{"formula": "body-centered cubic W(110)/face-centered cubic Pt(110) interface", "xc": "r²SCAN+rVV10", "work per unit area to separate the interface into two free surfaces [J/m^2]": 5.90, "shortest interatomic distance across the interface [Å]": 2.59, "ΔΦ (W relative to Pt) [eV]": -0.54}
{"formula": "orthorhombic CdP2(100)/cubic Si(110) interface, lattice match 2", "xc": "r²SCAN+rVV10", "work per unit area to separate the interface into two free surfaces [J/m^2]": 1.25, "shortest interatomic distance across the interface [Å]": 2.33, "potential step due to the interface dipole [eV]": -1.05}
{"formula": "cubic BP(100)/B1 LiF(100) interface", "xc": "r²SCAN+rVV10", "work per unit area to separate the interface into two free surfaces [J/m^2]": 0.162, "shortest interatomic distance across the interface [Å]": 2.86, "potential step due to the interface dipole [eV]": 0.532}
{"formula": "face-centered cubic Pt(110)/ζ-Fe2N-type W2C(101) interface", "xc": "r²SCAN+rVV10", "work per unit area to separate the interface into two free surfaces [J/m^2]": 5.57, "shortest interatomic distance across the interface [Å]": 2.15, "ΔΦ (Pt relative to W2C) [eV]": 1.19}
{"formula": "ζ-Fe2N-type W2C(101)/cubic Ge(111) interface", "xc": "r²SCAN+rVV10", "remark": "this method failed a lab check: work of separation", "work per unit area to separate the interface into two free surfaces [J/m^2]": 3.02}
{"formula": "hexagonal AlN(11-20)/α-SeO2(100) interface", "xc": "r²SCAN+rVV10", "work per unit area to separate the interface into two free surfaces [J/m^2]": 1.04, "shortest interatomic distance across the interface [Å]": 1.81, "potential step due to the interface dipole [eV]": -0.550}
{"formula": "chalcopyrite MgGeP2(110)/tetragonal AgGaSe2(110) interface", "xc": "r²SCAN+rVV10", "reversible work per unit area to separate the interface into two free surfaces [J/m^2]": 1.41, "shortest interatomic distance across the interface [Å]": 2.32, "interface dipole barrier [eV]": -0.21}
{"formula": "cubic Laves phase YRh2(111)/hexagonal Mg(0001) interface", "xc": "r²SCAN+rVV10", "work per unit area to separate the interface into two free surfaces [J/m^2]": 2.23, "shortest interatomic distance across the interface [Å]": 2.81, "ΔΦ (YRh2 relative to Mg) [eV]": -0.191}